Computed values

BiAuTe3 (R3m); optB86b-vdW; unit cell volume (hexagonal axes, 15 atoms) 437.6 Å³
Mn2IrO6 (P42/mnm); r2SCAN+U; unit-cell volume (18 atoms) 179.6 Å³; volume per atom 9.980 Å³
Co3IrSb4Te4 (R3); DFT (PBEsol); cell volume (hexagonal axes, Z = 3) 726.8 Å³
AlB2-type CrB2 (P6/mmm); SevenNet-0 (machine-learned potential); cell volume 23.00 Å³; number of atoms in the cell 3
Y2AlCo3 (R-3m); DFT (PBEsol); unit cell volume (hexagonal axes, Z = 3) 276.4 Å³
In(TeO3)Br (P21/c); HSE06+D3; unit-cell volume (Z = 4) 404.4 Å³
fluorite-type CoSi2 (Fm-3m); DFT (r2SCAN); unit cell volume 150.1 Å³; number of atoms in the cell 12; volume per atom 12.51 Å³
Ga5P2AsSb2 (R3m); PET-MAD-S 1.6 (machine-learned potential); volume of the conventional unit cell (hexagonal axes) 722.3 Å³; number of atoms in the cell 30
Si4PN3 (C2/m); vdW-DF2; volume of the unit cell 487.0 Å³; number of atoms in the cell 32; volume per atom 15.22 Å³
Sc5InN6 (P2/m); PET-MAD-S 1.6 (machine-learned potential); cell volume V (12 atoms) 138.1 Å³
LiBaP (P4/nmm); DFT (PBEsol); unit cell volume (6 atoms) 141.8 Å³
ZrGeSiN4 (Imma); MACE-MPA-0 (machine-learned potential); volume of the conventional unit cell (28 atoms) 308.3 Å³
FeAl4 (I4/m); PET-OMat-S (machine-learned potential); cell volume V (Z = 2) 141.5 Å³; volume per atom 14.15 Å³
Ba3Os2RuRh3P6 (F222); hybrid DFT (HSE06); unit cell volume 1186 Å³; number of formula units Z 4
PtCu2 (C2/m); EAM (force field); cell volume V (Z = 4) 145.2 Å³
InNiO3 (Pnma); DFT (r2SCAN); cell volume 201.1 Å³; number of formula units Z 4; volume per atom 10.05 Å³
CoPt2Si6 (P-3m1); DFT (PBEsol); unit cell volume (9 atoms) 132.4 Å³
Ca6ZnCoTi2O12 (R32); DFT (PBEsol); cell volume V (hexagonal axes) 773.5 Å³; number of atoms in the cell 66
YTlSeTe (P-6m2); DFT (r2SCAN); volume of the conventional unit cell 255.5 Å³; number of atoms in the cell 8
BiAl3Te6 (P1); r2SCAN+rVV10; volume of the conventional unit cell 2622 Å³; number of formula units Z 8; volume per atom 32.78 Å³
HfTi3N2 (Amm2); DFT (r2SCAN); conventional cell volume 156.6 Å³; number of formula units Z 2; volume per atom 13.05 Å³
SnGe4SSe4 (C2/m); PET-OMAD-S (machine-learned potential); volume of the conventional unit cell 438.0 Å³; number of formula units Z 2
barium titanium selenide (P3m1); DFT (r2SCAN); cell volume (Z = 1) 136.2 Å³
LiRuIn2 (Fm-3m); hybrid DFT (HSE06); cell volume V 268.1 Å³; number of formula units Z 4